* KN₅ (Pnma): HSE electronic permittivity 2.20, refractive index 1.48, birefringence 0.126, reflectance below the gap 0.038, electronic polarisability 6.29 Å³ per formula unit
* MnSi₂O₅ (C2/c): r²SCAN+U log moment slope with log volume 0.06, hydrostatic bulk modulus 138 GPa
* Ga₃VNb₄ (I4/mcm): GGA-PBEsol computed band gap 0.00 eV
* PuCa₅N₄ (C2/m): r²SCAN shifted to the HSE06 gap computed onset above band gap 0.15 eV, onset of direct absorption at 10 per μm 1.26 eV, direct absorption at 589 nm 15 per μm, efficiency of an ideal solar cell 0.5 μm thick by direct absorption 25.6 %
* Fr₂SbF₈ (C2/m): r²SCAN electron density of states mass 16 m_e, effective density of conduction states at 300 K 1.6e+21 per cm³, distance to the next conduction band of its spin 2.35 eV, distance to the conduction bottom of the other spin 2.35 eV, hole density of states mass 21 m_e, effective density of valence states at 300 K 2.4e+21 per cm³
* BeRb₂O₂ (I4/mmm): r²SCAN lowest optical phonon at the zone centre (negative if imaginary) 58.14 cm⁻¹
* Sn₂AlGaCa₃ (Imm2): r²SCAN volume 27.7 Å³ per atom
* Zr3CBiN (P-3m1): r²SCAN unscreened plasma energy of free electrons 4.81 eV, least unscreened plasma energy over polarisations 3.42 eV, lowest plasmon 16.08 eV, plasmonic quality −ε1/ε2 at 633 nm 0.55, sunlight absorbed by an opaque piece 35 %, daylight through a 10 nm film 30 %
* ordered Cd₀.₈Zn₀.₂Te (R3m): TASK computed smallest direct gap 1.886 eV; vs measured: Cd0.8Zn0.2Te (alloy, F-43m): optical gap 1.57 eV (300 K, transmission cut-on energy, optical transmission)
* Pt(110)/Pt₃Te₄(0001): r²SCAN+rVV10 work of separation 2.17 J/m², shortest distance across 2.47 Å, contact potential 0.63 eV
* HfTaPt10 (C2/m), -3% biaxial strain in the (001) plane, other dimensions held: GGA-PBEsol density of states within about 0.4 eV of the Fermi level 0.696 states/eV per atom, energy relative to the unstrained cell 56.18 meV/atom, mean in-plane stress, positive in tension -21.11 GPa
* YScAl (Cmcm): r²SCAN field gradient Vzz (Al) -0.54 ×10²¹ V/m², field gradient's asymmetry (Al) 0.64, quadrupole coupling size (Al) 1.93 MHz, highest NQR line (Al) 0.540 MHz
* Mg₄Ba₄AsP₃O₂ (Amm2), biaxially strained by -1.5% in the (010) plane: r²SCAN volume 22.0 Å³ per atom
* ZrNbAs (I4/mmm), -1.6% biaxial strain in the (001) plane: r²SCAN lattice constant a 3.843 Å, lattice constant c 14.69 Å, density 7.929 g/cm³, mean distance to the nearest neighbour 2.752 Å, shortest distance from Nb to its first shell of neighbours 2.718 Å, longest distance from Nb to its first shell of neighbours 2.774 Å
* K₂PoBr₆ (P2₁/c): r²SCAN+rVV10 nearest neighbours (Po–Br) 2.77 Å, nearest neighbours (K–Br) 3.29 Å
* Ag₄Hf₃ (I4/mmm): r²SCAN shear modulus 55 GPa, Young's modulus 144 GPa
* MoCu₂Se₄ (P-42m), interstitial H atom: r²SCAN+rVV10 with HSE06 band edges (remark: further charges may be stable) unpaired electrons (charge +1) 0.00, unpaired electrons (charge 0) 1
* 2H-TaNaS₂: r²SCAN shifted to the HSE06 gap refractive index at long wavelengths 3.13, electronic permittivity 9.80, refractive index at 589 nm 4.28, birefringence at long wavelengths 0.742, birefringence at 589 nm 1.916, onset of direct absorption at 1 per μm 1.93 eV
* TlPaO3 (Pm-3m): HSE06 with spin-orbit coupling where it matters, at 300 K density-of-states mass of the electrons in HSE06 2.79 mₑ
* Bi₂PdNi (P-3m1): r²SCAN mean Bader charge (Ni) -0.16 e, mean Bader charge (Pd) -0.43 e, mean Bader charge (Bi) 0.30 e
* CsFeF6 (R-3m): MACE-MPA-0 (machine-learned potential) (remark: doubtful: it relaxed to a cell whose proportions differ from the given one's by over 8%) shear modulus (Hill average) 10.19 GPa, Young's modulus (Hill average) 25.74 GPa, elastic constant C11 37.47 GPa, elastic constant C12 20.46 GPa, elastic constant C13 7.01 GPa, elastic constant C33 26.38 GPa
* GaLaO₃ (Imma): r²SCAN electron Frohlich coupling 1.72, electron polaron binding 117 meV, electron polaron mass 0.61 m_e, mean longitudinal polar phonon 67 meV
* SnInMg (P2/m): r²SCAN states at the Fermi level per eV per atom of its element (In 5s) 0.098, states at the Fermi level per eV per atom of its element (In 5p) 0.42, states at the Fermi level per eV per atom of its element (Sn 5s) 0.088, states at the Fermi level per eV per atom of its element (Sn 5p) 0.51
* SnMnF₄ (C2): HSE computed layer band gap 5.09 eV